| Formula | Space group | System | Theory | Result |
|---|---|---|---|---|
| GaNi₁₄Co | Amm2, #38 | - | r2SCAN | size of the Ga NMR quadrupolar coupling C_Q 1.92 MHz; highest nuclear quadrupole resonance frequency of gallium 0.962 MHz |
| Cu₆HfSi₂ | P4/mmm, #123 | - | r2SCAN | ρλ along the worst axis 12.7 ×10⁻¹⁶ Ω m² |
| Hf2Mn2Ga | P4/mbm | - | r2SCAN | N(E_F) with SOC 0.61 per eV per atom |
| Al₂BaSe₄ | I4/m, #87 | - | PBEsol | bulk modulus K 21 GPa |
| Bi₂InNa₃ | P2₁/c, #14 | - | r2SCAN+rVV10 | E_f -0.42 eV atom⁻¹ |
| Pnma Cd2GeAs4(100) on R-3m Bi2Se3(0001) | - | - | r2SCAN+rVV10 | work of separation W_sep 0.299 J/m^2; d_min (film–substrate) 2.50 Å; interface dipole potential step ΔV 0.195 eV |
| triclinic W₂La₂O₉ | - | 3d core orbital of lanthanum, reference: fcc lanthanum, in space group 225 | r2SCAN | initial-state core-level shift -2.93 eV |
| V₂ScAgO₇ | C2, #5 | conduction electrons | HSE06 + SOC | highest power factor normalised by the relaxation time at 300 K 12 ×10¹⁰ W/(m K² s); highest power factor normalised by the relaxation time at 600 K 23 ×10¹⁰ W/(m K² s); highest power factor normalised by the relaxation time at 900 K 26 ×10¹⁰ W/(m K² s) |
| H2I3 | Fdd2 | - | HSE06 | calculated electronic band gap 0.00 eV |
| Sn₅K₃Cl₃F₁₀ | Cmcm, #63 | - | r2SCAN + SOC | VB spin splitting 0.00 meV; VB spin-splitting coefficient α 0.00 eV Å; CB spin splitting 0.00 meV; linear spin-splitting coefficient of the conduction band 0.00 eV Å |
| OsMnRaO₆ | C2, #5 | - | r2SCAN+U | ΔE_hull 0.0 meV per atom; ρ_calc 7.00 g/cm³; ΔH_f (incl. SOC) -1.936 eV atom⁻¹ |
| Ga₂Au₂YSr | P-3m1, #164 | - | PBEsol | unit cell dimension a 4.560 Å; lattice constant c 7.407 Å; ρ_calc 8.838 g/cm³; average nearest-neighbour interatomic distance 2.831 Å |